Formula & Space group & Theory & Result \\
\hline
SnPb3Se2Te2 & I4/mmm & LDA & conventional cell volume 469.8 Å³; number of formula units Z 2 \\
HfSeO5 & Pnma, no. 62 & PBE & unit cell volume (28 atoms) 495.2 Å³; volume per atom 17.69 Å³ \\
Sb2SeTe2 & Cm & PBE+D3(BJ) & unit cell volume (20 atoms) 584.9 Å³; volume per atom 29.25 Å³ \\
Nb2CuAl3 & R-3m, no. 166 & PET-OMat-S (machine-learned potential) & cell volume V (hexagonal axes) 275.9 Å³; number of formula units Z 3 \\
Pt6In2B & Fm-3m, no. 225 & PBEsol & cell volume V (36 atoms) 548.6 Å³ \\
BaSrRuTiO6 & I-4m2, no. 119 & MACE-MPA-0 (machine-learned potential) & cell volume V 257.1 Å³; number of atoms in the cell 20 \\
HgMoO4 & P2/c, no. 13 & TPSS & cell volume 160.8 Å³; number of atoms in the cell 12 \\
CuAlHfSe4 & I-4 & r2SCAN+rVV10 & unit-cell volume (Z = 2) 344.1 Å³ \\
Cd2Zn2S3Te & Pm & PBEsol & unit cell volume 191.6 Å³; number of formula units Z 1; volume per atom 23.94 Å³ \\
InCuO & Cmme, no. 67 & PW91 & unit cell volume (12 atoms) 216.5 Å³; volume per atom 18.04 Å³ \\
In2Ga3O6N & P3m1, no. 156 & r²SCAN & volume of the conventional unit cell 276.0 Å³; number of formula units Z 2; volume per atom 11.50 Å³ \\
MnAl31O47F & P1, no. 1 & r²SCAN & unit cell volume 673.6 Å³; number of formula units Z 1 \\